DFT results

With r2SCAN with HSE06 band edges, we obtain for the hydrogen interstitial in ordered LiTa0.5Nb0.5O3 (space group R3, No. 146) a zero-phonon transition energy for hole capture by the q = 0 defect of 4.20 eV, an E_rel (h⁺ capture at q = 0) of 0.89 eV, an avg. phonon energy (h⁺ capture at q = 0) of 88 meV, a lower-bound estimate of the Huang–Rhys parameter S for hole trapping in charge state 0 of 10.0, a crossing-point barrier for nonradiative multiphonon hole capture by the center in charge state 0 of 3.11 eV and a photoluminescence peak energy for radiative recombination of a valence-band hole with the defect in charge state 0 of 3.32 eV. With DFT (r2SCAN), we obtain for Ca2Pd2Cd (space group Immm) a B0 of 65 GPa. With TASK, we obtain for selenium at the bromine position in PtBr2I2 (space group C2/m, No. 12) (sublattice concentration 1/10) a total spin moment ms of the cell of 0.998 μB and a highest spin moment of any atom of 0.617 μB. With r2SCAN+rVV10, we obtain for PbVO3Cl (space group Pnma, No. 62) (300 K) a third- to second-order force ratio F3/F2 in percent at classical thermal displacements of 14, a percentage contribution of four-phonon processes to the scattering of heat-carrying phonons of 13 and a wave-like tunneling share of κL in percent of 15. Calculations on Hf3Au2Zn4 (space group C2/m, No. 12) with DFT (r2SCAN) yield a D(EF) of 0.63 per eV per atom. With DFT (r2SCAN), we obtain for MgCo (space group Fd-3m, No. 227) a Mg magnetic moment of -0.06 μB. Calculations on HfSn2 (space group Fddd) with DFT (r2SCAN) yield an unscreened Drude plasma frequency ħω_p of 5.15 eV, a minimum Drude plasma frequency over polarization directions of 4.99 eV, a lowest plasmon frequency of 14.98 eV, a fraction of incident sunlight absorbed by an opaque specimen of 42 %, a daylight transmittance of a 10 nm film of 19 % and a width of the energy range where the principal components of Re ε differ in sign of 0.00 eV. With DFT (PBEsol), we obtain for RbCsSc2S4 (space group P-6m2) a lowest q = 0 optical phonon frequency ν_opt (minus sign if imaginary) of 56.11 1/cm, an orientationally averaged electronic relative permittivity εr,∞ of 6.008, a directionally averaged long-wavelength refractive index of 2.451 and a refractive index difference ne − no of -0.284. Calculations on the (01-1) surface of C42H22O2N6S8 (space group P-1) with r2SCAN+rVV10 yield a surface energy γ of 0.14 J/m^2. Calculations on Ca2MgIr4Sn3 (space group P-4m2, No. 115) with DFT (r2SCAN) yield a volume per atom of 20.9 Å^3/atom. Calculations on CuSeO4·5H2O (space group P-1, No. 2) with r2SCAN+rVV10 yield a magnetization of 0.064 T. Calculations on type-IV clathrate Si (space group P6/mmm, No. 191) (600 K) with DFT (r2SCAN) yield a κL of 21 W/mK, a phonon thermal conductivity of the isotopically pure crystal of 22 W/mK, a phonon thermal conductivity for a grain size of 100 nm of 6.9 W/mK, a lattice thermal diffusivity (D_lat) of 13 mm²/s, a volumetric heat capacity at constant volume of 1.68 MJ/(m³ K) and a Cv-weighted anharmonic phonon linewidth as % of frequency of 0.75. With DFT (r2SCAN), we obtain for Ti4MnRh5 (space group P4/mmm) a magnetization of 0.40 T and a DOS spin polarization at EF of -7 %. With r2SCAN+rVV10, we obtain for HgSeCl (space group P-1, No. 2) an energy above hull (E_hull) of 61 meV atom⁻¹, a crystal binding energy relative to isolated atoms of 2.08 eV per atom, a mass density of 6.48 g/cm³ and a spin-orbit-corrected formation energy per atom of -0.493 eV per atom. Calculations on Er6Cu16Al7 (space group Fm-3m) with DFT (r2SCAN) yield a phonon free energy Fph(50 K) of 31 meV atom⁻¹, a phonon free energy Fph(100 K) of 28 meV atom⁻¹, a phonon free energy Fph(200 K) of 9 meV atom⁻¹, a phonon free energy Fph(298 K) of -21 meV atom⁻¹, a phonon free energy Fph(600 K) of -154 meV atom⁻¹ and a phonon free energy Fph(1000 K) of -390 meV atom⁻¹. Calculations on Ag5ScF8 (space group C2, No. 5) with DFT (r2SCAN) yield a mean Bader effective charge QB of Ag of 0.77 e, a mean Bader effective charge QB of Sc of 2.23 e and a mean Bader effective charge QB of F of -0.76 e. Calculations on CaO2 (space group C2/c, No. 15) with DFT (r2SCAN) yield an electron Fröhlich coupling constant of 4.03, an electron-polaron binding energy Eb of 250 meV, a hole–LO-phonon Fröhlich coupling αh of 3.74, a binding energy E_pol of a hole polaron of 228 meV, a hole polaron effective mass of 4.1 m₀ and an average energy of the polar longitudinal-optic modes of 58 meV. With r2SCAN+rVV10, we obtain for Im-3m Nb(100) on Pnma Cs2S(001), fit 4 (remark: this method failed a lab check: work of separation) a work of separation of 0.930 J/m^2. With BEEF-vdW, we obtain for Au2AgZn (space group R-3m) (on the lattice of Au2AgAl) an electronic density of states near the Fermi level (within about 0.2 eV) of 0.314 states/eV per atom and a mean magnitude of the group velocity on the Fermi surface of 10.24 10⁵ m/s. Calculations on Dy2S3 (space group Pnma, No. 62) with DFT (r2SCAN) yield a dysprosium phonon band centre of 109 1/cm and a sulfur phonon band centre of 242 1/cm. Calculations on R3c BiAlO3(11-20) on C2/c Ta2O5(100) with r2SCAN+rVV10 with HSE06 band edges yield a valence band discontinuity ΔEv (positive if higher in BiAlO3) of 0.62 eV. With r2SCAN+U, we obtain for Nd3FeO6 (space group Cmc21, No. 36) a Vzz at the Fe nucleus of -4.68 ×10²¹ V/m² and an electric field gradient asymmetry η at the iron nucleus of 0.23. With DFT (r2SCAN), we obtain for NaAgF4 (space group I4/mcm) a shear modulus of 23 GPa and an elastic modulus (E) of 58 GPa. With optB88-vdW, we obtain for YPt2Si (space group Pnma, No. 62) an electronic density of states near the Fermi level (within about 0.4 eV) of 0.374 states/eV per atom. Calculations on YCuOS (space group P4/nmm, No. 129) with DFT (r2SCAN) yield an electronic contribution to the dielectric constant of 6.45, a phonon contribution to the static permittivity of 14.5, a refractive index (RI) of 2.54, a birefringence Δn of 0.214, a reflectivity below the band gap of 0.189 and an electronic polarisability of 9.33 Å³ per formula unit. With DFT (r2SCAN), we obtain for Cd3Al3Bi3SeS2 (space group Cm, No. 8) a mass density of 5.624 g/cm³, a ⟨dNN⟩ of 2.506 Å, an a of 7.591 Å, a b of 13.15 Å, a c-axis lattice parameter of 7.470 Å and an angle between the a and c axes of the conventional cell of 109.8 °. With DFT (r2SCAN), we obtain for HgPd2Ag (space group Fm-3m, No. 225) a volume per atom of 16.8 Å^3/atom. With MS1, we obtain for Cd2MgS2Te (space group P3m1, No. 156) an E_f of -0.80 eV per atom. With hybrid DFT (HSE06), we obtain for CsYCrCl6 (space group C2) a theoretical lowest direct bandgap of 3.44 eV. Calculations on a ScAg/6H-SiC (000-1) stack with DFT (r2SCAN) yield an areal energy density of the interface of 0.96 J/m^2. With DFT (r2SCAN), we obtain for Mg3Ru3Ge2Si (space group P-62m, No. 189) a shear modulus of 69.8 GPa, an elastic modulus (E) of 181 GPa, a ν of 0.29, a mass density of 6.80 g/cm³, a modulus of hydrostatic compression of 142 GPa and a universal anisotropy index A^U of 0.21. With DFT (r2SCAN), we obtain for Cd(BF4)2 (space group C2/c, No. 15) an energy above hull (E_hull) of 20 meV atom⁻¹, a crystal binding energy relative to isolated atoms of 4.79 eV per atom and a mass density of 3.42 g/cm³.